First-principles data

With HSE06 hybrid DFT, we obtain for the (010) surface of LiLa4CuO8 (Cmmm) (ending in O over O and 2 La, from the bulk band edges) a surface electron affinity (EA) of 3.1 eV. Calculations on Hg3GeO2F6 (P-3m1) with r²SCAN+rVV10 yield an in-plane electron effective mass m*ab of 0.51 m0 and a me* along c of 1.0 m0. With r2SCAN meta-GGA, we obtain for CuCaBaO3 (No. 12) a mean Cu spin magnetic moment including the spin polarization it induces of 0.55 Bohr magnetons. With r2SCAN meta-GGA, we obtain for InNi2U (No. 225) (+3.6% biaxial strain parallel to (001)) a D_calc of 11.29 g/cm3, an average nearest-neighbor distance of 2.824 Å, a smallest first-neighbour distance of nickel of 2.824 Å, a maximum first-shell bond length around nickel of 2.824 Å and an out-of-plane strain ε⊥ for the (001) orientation of -2.698 %. Calculations on Ga4Ir3RhSr2 (No. 115) with r2SCAN meta-GGA yield an electron occupation of the 4p subshell per gallium atom of 2.1 and an occupied Ga 4p band center relative to the Fermi level of -3.19 eV. Calculations on TlSi3As3 (No. 176) with r²SCAN+rVV10 yield a net magnetization of 0.0 μB per atom. Calculations on AlMnRh2 (No. 123) with r2SCAN meta-GGA yield a net magnetization of 0.94 T and a DOS spin polarization at EF of 39 %. With r2SCAN meta-GGA, we obtain for a nitrogen interstitial in Nb5ZrC6 (No. 12) a Δμ_tot of the cell upon incorporation of a single N atom of 0.00 Bohr magnetons. With r2SCAN meta-GGA, we obtain for rhombohedral perovskite potassium niobium oxide a largest piezoelectric energy harvesting (PEH) figure of merit of 136 GPa. With r2SCAN meta-GGA, we obtain for Ga3Zn8Ca3 (No. 71) a color coordinate L* of 87, an a* of -1, a color parameter b* of 0.00 and a C* value in CIELAB color space of 1. Calculations on antisite magnesium on the strontium sublattice in Sr2MgWO6 (strontium magnesium tungstate) (No. 87) with HSE06 hybrid DFT yield a (2+/0) defect level above the top of the valence band of 0.92 eV and a (2+/0) defect level below the bottom of the conduction band of 3.53 eV. Calculations on a hydrogen interstitial in Ga2TeS2 (No. 109) with DD-RSH-CAM yield a (+/-) defect level above the top of the valence band of 2.13 eV and a (+/-) defect level below the bottom of the conduction band of 1.36 eV. Calculations on electrons in Hf3Pd4As4 (Pm) with r²SCAN + spin-orbit coupling (remark: The undoped crystal's own electrons and holes change the coefficient by 10 μV/K or more up to 10²⁰ per cm³ at 300 K, up to 10²¹ at 600 K and up to 10²¹ at 900 K, and the second set's often at heavier doping and lower temperature too. Those values, of which some even have their sign reversed, hang on the overlap, and on giving electrons and holes the same relaxation time. r2SCAN can close a real gap. HSE06 gives these bands no gap) yield an absolute Seebeck coefficient S(T = 600 K) at doping level N = 1e+18 cm⁻³ of 0 μV K⁻¹, an absolute Seebeck coefficient S(T = 600 K) at doping level N = 1e+19 cm⁻³ of -1 μV K⁻¹, an absolute Seebeck coefficient S(T = 600 K) at doping level N = 1e+20 cm⁻³ of -11 μV K⁻¹ and an absolute Seebeck coefficient S(T = 600 K) at doping level N = 1e+21 cm⁻³ of -40 μV K⁻¹. Calculations on ScBa3P3 (No. 14) with r²SCAN+rVV10 yield an electric field gradient (EFG) Vzz at scandium nuclei of 2.65 ×10²¹ V/m², an electric field gradient asymmetry η at the scandium nucleus of 0.36, a magnitude of the Sc quadrupole coupling constant of 14.1 MHz and a highest-frequency Sc NQR line of 2.98 MHz. With r2SCAN meta-GGA, we obtain for Fe2La2O3S2 (No. 139) a La c-axis RMS displacement at 298 K of 0.083 Å, a √⟨u_⊥c²⟩ of La at 298 K of 0.071 Å, a Fe c-axis RMS displacement at 298 K of 0.117 Å, a √⟨u_⊥c²⟩ of Fe at 298 K of 0.089 Å, an O c-axis RMS displacement at 298 K of 0.132 Å and a √⟨u_⊥c²⟩ of O at 298 K of 0.075 Å. With r²SCAN+U, we obtain for UK2I5 (No. 62) a net magnetization of 0.11 T.